Mo3Cr2MnB4 (Amm2, #38), (010)-oriented surface, top layer half a layer of Cr, then Mo; r²SCAN; outer atoms move out from slab middle (Cr): 0.06 Å